InGe [P4/mmm] was studied in HSE06, where its formation enthalpy equals 0.3 eV per atom.

Sr2Si5N8 [Pmn2_1] was studied in r2SCAN, where its formation enthalpy equals -1.4 eV per atom.